{"compound": "AlYSe₃", "space_group": "P2₁/c", "system": "temperature: 300, grain: 20", "method": "Boltzmann equation in r2SCAN", "Tr(κL)/3 at room temperature from DFT (r2SCAN) and the Boltzmann transport equation [W/m-K]": 0.90, "lattice thermal conductivity along the least conductive direction at room temperature (BTE, r2SCAN) [W/m-K]": 0.83, "anisotropy factor κ_lat(max)/κ_lat(min) at room temperature from the BTE with the r2SCAN meta-GGA": 1.14, "⟨Γ/ω⟩ (phonon BTE, r2SCAN, 300 K) [%]": 2.23, "fractional contribution of intermode tunnelling to κph at room temperature from the phonon Boltzmann equation in r2SCAN [%]": 29.52, "average lattice thermal conductivity at room temperature for a grain size of 20 nm (r2SCAN) [W/m-K]": 0.622}
{"compound": "ordered Ga₀.₂Al₀.₈N", "space_group": "R3m", "system": "temperature: 300, grain: 20", "method": "Boltzmann equation in r2SCAN", "Tr(κL)/3 at room temperature from DFT (r2SCAN) and the Boltzmann transport equation [W/m-K]": 148.85, "lattice thermal conductivity along the least conductive direction at room temperature (BTE, r2SCAN) [W/m-K]": 64.76, "anisotropy factor κ_lat(max)/κ_lat(min) at room temperature from the BTE with the r2SCAN meta-GGA": 2.95, "⟨Γ/ω⟩ (phonon BTE, r2SCAN, 300 K) [%]": 0.22, "fractional contribution of intermode tunnelling to κph at room temperature from the phonon Boltzmann equation in r2SCAN [%]": 0.09, "average lattice thermal conductivity at room temperature for a grain size of 20 nm (r2SCAN) [W/m-K]": 21.0}
{"compound": "WBe₃N₄", "space_group": "Pmn2₁", "system": "temperature: 300", "method": "Boltzmann equation in r2SCAN", "Tr(κL)/3 at room temperature from DFT (r2SCAN) and the Boltzmann transport equation [W/m-K]": 29.41, "lattice thermal conductivity along the least conductive direction at room temperature (r2SCAN) [W/m-K]": 26.1, "anisotropy factor κ_lat(max)/κ_lat(min) at room temperature from the BTE with the r2SCAN meta-GGA": 1.21, "⟨Γ/ω⟩ (phonon BTE, r2SCAN, 300 K) [%]": 0.57, "fractional contribution of intermode tunnelling to κph at room temperature from the phonon Boltzmann equation in r2SCAN [%]": 0.88}